* SrAlSi (No. 187): GGA-PBEsol mean linear thermal expansion coefficient at 300 K (full QHA, PBEsol) 15.0 ppm/K, magnitude ratio of negative to positive mode contributions to the CTE at 300 K (PBEsol) 0.0 %
* ordered AlP$_{0.25}$As$_{0.75}$ (No. 160): GGA-PBEsol frequency of the lowest Γ-point optical mode (negative values denote imaginary frequencies) 58.88 cm^-1, average lattice thermal conductivity at 300 K 46.56 W/(m K), κ$_{ph}$(300 K) perpendicular to the c axis 52.37 W/(m K), directionally averaged lattice thermal conductivity at 300 K without isotope scattering 46.56 W/(m K)
* LaZn$_{2}$Ga$_{2}$ (No. 139), compare: mixture: LDA DFT-LDA atomic volume 18.28 Å³/atom, LDA formation energy -0.550 eV/atom
* double perovskite Sr$_{2}$NiWO$_{6}$ (No. 87): r²SCAN mass density 6.99 g/cm3, energy relative to competing phases -35 meV per atom [observed: Sr2NiWO6 (tetragonal double perovskite, I4/m): density 6.97 g/cm³ (powder, nanostructure, 292 K, X-ray density, nanocrystalline, 49 nm crystallites, XRD Rietveld refinement)]
* LiHF$_{2}$ (No. 58): HSE06 atomic volume 8.1 Å³/atom
* YCd4SbO4 (P4/mmm), at 7.5 GPa: PET-OMAD-S (machine-learned potential) frequency of the lowest Γ-point optical mode (negative values denote imaginary frequencies) 34.77 cm^-1
* Hg$_{2}$Nb$_{2}$O$_{7}$ (No. 92): r²SCAN mass density 8.05 g/cm3, energy relative to competing phases -12 meV per atom, energy of cohesion 5.07 eV/atom
* CaB$_{2}$C$_{4}$ (No. 38): PBEsol, quasi-harmonic to first order direction-averaged linear CTE at 300 K from PBEsol 4.4 ppm/K, average linear thermal expansion coefficient from 300 to 1000 K calculated with PBEsol 6.0 ppm/K, GGA-PBEsol mean Grüneisen coefficient at 300 K 0.84, α$_{V}$ B$_{T}$ (300 K, PBEsol) 1.46 MPa/K
* Cd$_{2}$MgS$_{2}$Se (No. 44): GLLB-SC calculated direct band gap 2.720 eV
* Na2Hf3Cl8 (R3m): GGA-PBEsol conduction-band effective mass 0.90 m_e
* KBa$_{4}$Nb$_{3}$S$_{12}$ (No. 2): r2SCAN+rVV10 mass density 3.35 g/cm3, energy of cohesion 5.07 eV/atom
* BaCaB$_{8}$O$_{14}$ (No. 6): GGA-PBEsol mass density 3.98 g/cm3
* PO$_{2}$ (No. 5): GGA-PBE mass density 1.68 g/cm3, energy relative to competing phases 35 meV per atom, energy of cohesion 5.01 eV/atom [observed: P2O4 (phase not stated): density 2.54 g/cm³ (molecular formula P4O8)]
* LaAuSn (No. 186): r²SCAN atomic volume 26.4 Å³/atom
* Co4Cr16O39 (Pmm2): r²SCAN enthalpy of formation -1.97 eV/atom
* ScP$_{3}$O$_{9}$ (No. 146): r2SCAN, of the electrons alone, at long wavelengths refractive index (RI) 1.468, birefringence Δn 0.034
* AlB2-type VB2 (P6/mmm): r²SCAN ρ(300 K) for 8 nm × 8 nm wire from r2SCAN 13.8 μΩ-cm
* Rb2ClBr (P4/mmm), +1.5% biaxial strain in the (001) plane: GGA-PBEsol energy difference ΔE with respect to the unstrained lattice 2.037 meV per atom, mean biaxial stress (tension positive) 0.687 GPa
* B$_{2}$PSb (No. 160): LAK frequency of the lowest Γ-point optical mode (negative values denote imaginary frequencies) 164.7 cm^-1
* K$_{4}$BeP$_{2}$ (No. 166): PET-OMat-S (machine-learned potential) enthalpy of formation -0.39 eV/atom
* Cs$_{2}$YAlF$_{6}$ (No. 160): r²SCAN net magnetic moment μ 0.00 μB/atom
* CHPO (No. 31): r²SCAN atomic volume 9.1 Å³/atom
* CuFeC$_{2}$O$_{6}$ (No. 148): GGA-PBE atomic volume 9.8 Å³/atom
* KCu$_{3}$S$_{2}$(100) slab (No. 12), t$_{film}$ = 6.6 Å: GGA-PBEsol workfunction 3.36 eV
* YNiSb (F-43m), -1.5% uniaxial strain along [001]: LDA energy difference ΔE with respect to the unstrained lattice 3.071 meV per atom, uniaxial tensile stress (negative in compression) -3.269 GPa
* Tl2NbOF5 (I4mm): r2SCAN+rVV10 mass density 6.40 g/cm3, energy relative to competing phases 42 meV per atom, energy of cohesion 4.79 eV/atom
* Mn$_{3}$PdB$_{4}$ (No. 59): r²SCAN mass density 7.29 g/cm3, energy relative to competing phases 88 meV per atom, energy of cohesion 5.14 eV/atom, density of states at the Fermi level 0.34 per eV per atom
* stishovite (SiO$_{2}$), (001) face, t$_{film}$ = 4.0 Å: r2SCAN+D4 (remark: doubtful: it includes the strain energy of another functional's geometry) surface energy per unit area 3.51 J/m^2 [observed: SiO2 (phase not stated): mean surface energy 0.287 J/m² (surface free energy in vacuo)]
* CaZnSe$_{2}$ (No. 156): GGA-PBE (remark: without LO-TO splitting) ω$_{max}$(Γ) 225 cm^-1
* KAlAs$_{2}$S$_{5}$ (No. 5): r2SCAN+rVV10 net magnetic moment μ 0.00 μB/atom
* LuBeAlC$_{2}$ (No. 156): r2SCAN+rVV10 net magnetic moment μ 0.00 μB/atom
* BaCaIrH5 (C2/m): HSE06 calculated minimum direct band gap 1.00 eV